Simulation summary

r²SCAN+rVV10 run on chalcopyrite In₀.₅Al₀.₅As, at 600 K finished: κ_L along a = 8.6 W m-1 K-1, b-axis lattice thermal conductivity = 8.6 W m-1 K-1, c-axis lattice thermal conductivity = 7.8 W m-1 K-1
r2SCAN run on Be₁₇Ca₁₂O₂₉ [#216], at 600 K finished: phononic part of the thermal conductivity = 2.8 W m-1 K-1, κ_lat without phonon-isotope scattering = 2.8 W m-1 K-1, phonon thermal conductivity for a grain size of 100 nm = 2.3 W m-1 K-1, thermal diffusivity due to phonons = 0.90 mm²/s, C_V = 3.09 MJ/(m³ K), C_v-weighted anharmonic phonon linewidth as % of frequency = 4.2
r²SCAN+rVV10 run on O₅PtSe₂ [#15], at 600 K finished: phononic part of the thermal conductivity = 1.8 W m-1 K-1, κ_lat without phonon-isotope scattering = 1.8 W m-1 K-1, phonon thermal conductivity for a grain size of 100 nm = 1.6 W m-1 K-1, thermal diffusivity due to phonons = 0.68 mm²/s, C_V = 2.64 MJ/(m³ K), C_v-weighted anharmonic phonon linewidth as % of frequency = 3.9
r²SCAN+U run on Ca₃Mn₂O₁₂Si₃ [#88], at 300 K finished: κ_L along a = 2.9 W m-1 K-1, b-axis lattice thermal conductivity = 2.9 W m-1 K-1, c-axis lattice thermal conductivity = 2.7 W m-1 K-1
r²SCAN+rVV10 run on copper indium selenide [#156], at 300 K finished: κ_L along a = 5.0 W m-1 K-1, b-axis lattice thermal conductivity = 5.0 W m-1 K-1, c-axis lattice thermal conductivity = 2.6 W m-1 K-1 [experiment: CuInSe2 (chalcopyrite, I-42d): thermal conductivity = 0.086 W/(cm K), thermal conductivity = 3.7 W/(m K) (300 K)]
r2SCAN run on LiBiF4 [I41/a], at 300 K finished: phononic part of the thermal conductivity = 2.1 W m-1 K-1, κ_lat without phonon-isotope scattering = 2.1 W m-1 K-1, phonon thermal conductivity for a grain size of 100 nm = 1.7 W m-1 K-1, thermal diffusivity due to phonons = 0.76 mm²/s, C_V = 2.79 MJ/(m³ K), C_v-weighted anharmonic phonon linewidth as % of frequency = 6.5
r2SCAN run on Au₂F₈Pd [#14], at 600 K finished: phononic part of the thermal conductivity = 1.1 W m-1 K-1, κ_lat without phonon-isotope scattering = 1.1 W m-1 K-1, phonon thermal conductivity for a grain size of 100 nm = 1.0 W m-1 K-1, thermal diffusivity due to phonons = 0.41 mm²/s, C_V = 2.75 MJ/(m³ K), C_v-weighted anharmonic phonon linewidth as % of frequency = 6.6
r2SCAN run on Br₃Gd₅O₁₀Se₂ [#12], at 300 K finished: phononic part of the thermal conductivity = 0.98 W m-1 K-1, κ_lat without phonon-isotope scattering = 0.98 W m-1 K-1, phonon thermal conductivity for a grain size of 100 nm = 0.90 W m-1 K-1, thermal diffusivity due to phonons = 0.49 mm²/s, C_V = 1.99 MJ/(m³ K), C_v-weighted anharmonic phonon linewidth as % of frequency = 6.7